MnRhIr$_6$ [P4/mmm, tetragonal] by r2SCAN -> partial DOS of Mn 3d states at E$_F$ per eV and Mn atom 0.70, partial DOS of Rh 4d states at E$_F$ per eV and Rh atom 1.10, partial DOS of Ir 5d states at E$_F$ per eV and Ir atom 0.96
Y$_2$MgAl$_2$ [P4/mbm, tetragonal] by r2SCAN -> partial DOS of Y 4d states at E$_F$ per eV and Y atom 0.86, partial DOS of Al 3p states at E$_F$ per eV and Al atom 0.54
Hf$_2$WCr$_3$ [R$\bar{3}$m, rhombohedral] by r2SCAN -> partial DOS of Hf 5d states at E$_F$ per eV and Hf atom 0.27, partial DOS of W 5d states at E$_F$ per eV and W atom 0.24, partial DOS of Cr 3d states at E$_F$ per eV and Cr atom 0.50
Rh$_2$AsTe [P4mm, tetragonal] by r2SCAN+rVV10 -> partial DOS of Rh 4d states at E$_F$ per eV and Rh atom 0.30, partial DOS of As 4s states at E$_F$ per eV and As atom 0.002, partial DOS of As 4p states at E$_F$ per eV and As atom 0.24, partial DOS of Te 5s states at E$_F$ per eV and Te atom 0.004, partial DOS of Te 5p states at E$_F$ per eV and Te atom 0.35
Na$_2$Mn$_2$VTe$_6$ [C2/m, monoclinic] by r2SCAN+rVV10 -> partial DOS of Mn 3d states at E$_F$ per eV and Mn atom 0.22, partial DOS of V 3d states at E$_F$ per eV and V atom 1.16, partial DOS of Te 5s states at E$_F$ per eV and Te atom 0.010, partial DOS of Te 5p states at E$_F$ per eV and Te atom 0.45
Sr3Ca7Pd4 [C2/m] by r2SCAN -> partial DOS of Sr 4d states at E$_F$ per eV and Sr atom 0.55, partial DOS of Ca 3d states at E$_F$ per eV and Ca atom 0.51, partial DOS of Pd 4d states at E$_F$ per eV and Pd atom 0.094
LaIrAl$_2$ [Cmcm, orthorhombic] by r2SCAN -> partial DOS of La 5d states at E$_F$ per eV and La atom 1.02, partial DOS of La 4f states at E$_F$ per eV and La atom 0.084, partial DOS of Ir 5d states at E$_F$ per eV and Ir atom 0.38, partial DOS of Al 3p states at E$_F$ per eV and Al atom 0.52
PdCuAl$_2$ [Fm$\bar{3}$m, cubic] by r2SCAN -> partial DOS of Pd 4d states at E$_F$ per eV and Pd atom 0.11, partial DOS of Cu 3d states at E$_F$ per eV and Cu atom 0.057, partial DOS of Al 3p states at E$_F$ per eV and Al atom 0.22